Simulation summary

compound & symmetry & method & result \\
\hline
BrCl3I2Lu2 & C2, #5 & r²SCAN+rVV10 & volume of the unit cell 1414 Å³; number of formula units Z 4 \\
CaCd7Te16 & R-3, #148 & r²SCAN+rVV10 & conventional cell volume (hexagonal axes, Z = 3) 2259 Å³ \\
LuB2C2 & P4/mbm & MACE-MPA-0 (machine-learned potential) & volume of the conventional unit cell 95.19 Å³; number of atoms in the cell 10; volume per atom 9.519 Å³ \\
Mn3SiV2 & Cmmm, #65 & r2SCAN & unit cell volume 159.4 Å³; number of formula units Z 2 \\
CuPdBr6 & C2/m & r²SCAN+rVV10 & unit cell volume 434.4 Å³; number of formula units Z 2 \\
Ge5Si6Sn & P1, #1 & GFN1-xTB (tight binding) & volume of the conventional unit cell (Z = 1) 254.4 Å³ \\
Zr5TiN6 & P-6m2 & PBEsol & unit cell volume (12 atoms) 136.6 Å³; volume per atom 11.39 Å³ \\
rhombohedral GaLaO3 & R-3c & PBE & unit cell volume (hexagonal axes) 364.9 Å³; number of formula units Z 6 \\
ZnGa2SnP4 & I-4 & r²SCANh & conventional cell volume (Z = 2) 340.8 Å³; volume per atom 21.30 Å³ \\
Fe13Ge3 & Pm-3m & PBEsol & unit-cell volume (Z = 1) 178.5 Å³; volume per atom 11.15 Å³ \\
BaBrO3U & I4mm, #107 & r²SCAN+rVV10 & volume of the conventional unit cell (Z = 2) 254.9 Å³ \\
Ba2KNa3O8Sn2 & P1, #1 & PBEsol & unit-cell volume 256.0 Å³; number of atoms in the cell 16 \\